{"formula": "ZnSnF6", "sg": "R-3, #148", "xc": "HSE06", "cell volume V (hexagonal axes, 24 atoms) [Å³]": 349.0}
{"formula": "BaSrGa2Si2", "sg": "P4mm", "xc": "PBEsol", "cell volume V [Å³]": 152.5, "number of atoms in the cell": 6, "volume per atom [Å³]": 25.41}
{"formula": "Na2Ga2GeS6", "sg": "Fdd2, #43", "xc": "r²SCAN", "cell volume V [Å³]": 2089, "number of formula units Z": 8}
{"formula": "A-Gd2O3", "xc": "PET-OMat-S (machine-learned potential)", "cell volume V [Å³]": 72.34, "number of atoms in the cell": 5, "volume per atom [Å³]": 14.47}
{"formula": "SrTlAlTeSe3", "sg": "Aem2, #39", "xc": "r²SCAN", "cell volume V [Å³]": 882.2, "number of formula units Z": 4}
{"formula": "Lu6IrO12", "sg": "R-3, #148", "xc": "r²SCAN", "cell volume V (hexagonal axes) [Å³]": 725.0, "number of atoms in the cell": 57}
{"formula": "NbAs", "sg": "P63mc, #186", "xc": "WC", "cell volume V (Z = 2) [Å³]": 79.57}
{"formula": "Ti4ZnInP2", "sg": "P-6m2, #187", "xc": "MACE-MPA-0 (machine-learned potential)", "cell volume V (Z = 1) [Å³]": 138.6, "volume per atom [Å³]": 17.32}
{"formula": "BiTeS", "sg": "C2/m, #12", "xc": "r²SCAN+rVV10", "cell volume V (12 atoms) [Å³]": 373.1, "volume per atom [Å³]": 31.09}
{"formula": "TiPtSe3Te", "sg": "P3m1, #156", "xc": "LDA", "cell volume V (6 atoms) [Å³]": 127.0}
{"formula": "IrNi3Si8", "sg": "R-3m, #166", "xc": "PBE", "cell volume V (hexagonal axes, Z = 3) [Å³]": 504.4}
{"formula": "ZrSn3O8", "sg": "P2, #3", "xc": "MACE-MPA-0 (machine-learned potential)", "cell volume V (12 atoms) [Å³]": 150.0, "volume per atom [Å³]": 12.50}
{"formula": "Dy5Tl4", "sg": "P63/mcm, #193", "xc": "r²SCAN", "cell volume V [Å³]": 495.5, "number of atoms in the cell": 18}
{"formula": "KBiF6", "sg": "Fm-3m", "xc": "r²SCAN", "cell volume V [Å³]": 793.6, "number of formula units Z": 4, "volume per atom [Å³]": 24.80}
{"formula": "R8 Ge", "sg": "R-3, #148", "xc": "MACE-MPA-0 (machine-learned potential)", "cell volume V (hexagonal axes) [Å³]": 518.4, "number of atoms in the cell": 24}
{"formula": "Y2MgS3F2", "sg": "I4/mmm, #139", "xc": "r²SCAN", "cell volume V [Å³]": 271.4, "number of atoms in the cell": 16}